Computed values

carbon diselenide (space group Pa3̄, no. 205) | r²SCAN+rVV10 | cell parameter a: 7.062 Å | ρ_calc: 3.205 g/cm^3 | average nearest-neighbor distance: 1.692 Å | shortest C–neighbor distance in the first coordination shell: 1.692 Å | largest C–ligand distance in the first coordination shell: 1.692 Å